Task: estimate the rMS-RPBEl result for Ag1 F4 La1 (space group P4/mmm).
Answer: effective mass of electrons 0.64 m_e

Task: estimate the r²SCAN result for ZrTa2Al4 (space group I4/mmm).
Answer: rms Fermi velocity 0.39 ×10⁶ m/s, density of states at the Fermi level for both spins 0.20 per eV per atom, EPC constant λ 0.17, electron–phonon transport coupling constant λtr 0.17, phonon energy at which the cumulative transport electron-phonon coupling reaches half its total 16 meV and energy below which phonons contribute half of the electrical resistivity at 77 K 14 meV

Q: What does PBEsol give for Pt1 Si1 Y2 (space group Amm2)?
A: The transverse elastic wave velocity in the polycrystal is 2.330 km s⁻¹ and the Debye temperature from elastic wave velocities is 278.6 K.

Q: What does PBEsol give for Al2 P1 (space group P-3m1) (remark: without LO-TO splitting)?
A: The top zone-centre optical mode is 364 cm^-1.

Task: estimate the r²SCAN+rVV10 result for La2O3-Nb2O5 glass (molar ratio 61:39) (remark: a learned potential made the glass).
Answer: density 5.68 g/cm³

Q: What does r²SCAN give for Bi2 In1 O6 Y1 (space group P21/c) (calculated at 300 K)?
A: The upper cut-off frequency enclosing 50% of the integrated spectral thermal conductivity κ(ω) is 47 cm^-1 and the upper cut-off frequency enclosing 90% of the integrated spectral thermal conductivity κ(ω) is 179 cm^-1.

Task: estimate the r²SCAN result for Hf2 Mn9 Nb1 (space group R-3m).
Answer: mean Bader charge on hafnium atoms 1.25 e, mean Bader charge on niobium atoms 0.78 e and mean Bader charge on manganese atoms -0.36 e

Q: What does r²SCAN give for ordered Ba0.5Sr0.5RhIn2 (space group Amm2)?
A: The ρλ along the worst axis is 30.4 ×10⁻¹⁶ Ω m².

Q: What does r²SCAN + SOC give for conduction electrons in Ca3 Sn1 Te4 (space group P4/mmm) (remark: The undoped crystal's own electrons and holes change the coefficient by 10 μV/K or more up to 10¹⁸ per cm³ at 900 K, and the second set's often at heavier doping and lower temperature too. Those values hang on the gap, and on giving electrons and holes the same relaxation time. r2SCAN usually makes a gap too narrow. HSE06 gives these bands a gap of 0.86 eV)?
A: The Seebeck coefficient (1e+18 cm⁻³ doping, 600 K) is -497 μV/K, the Seebeck coefficient (1e+19 cm⁻³ doping, 600 K) is -307 μV/K, the Seebeck coefficient (1e+20 cm⁻³ doping, 600 K) is -154 μV/K and the Seebeck coefficient (1e+21 cm⁻³ doping, 600 K) is -50 μV/K.

Task: estimate the r²SCAN result for BaTe2O6 (space group Cmcm).
Answer: calculated direct band gap with SOC 2.94 eV

Task: estimate the AM05 result for C1 F1 K1 O3 Sr1 (space group P-6m2) (-3% (0001) biaxial strain).
Answer: strain energy 12.13 meV/atom and mean in-plane stress (negative in compression) -3.977 GPa

Task: estimate the r²SCAN result for the (103) surface of YFe2B2 (space group I4/mmm) (ending in Fe over B).
Answer: work function Φ 3.25 eV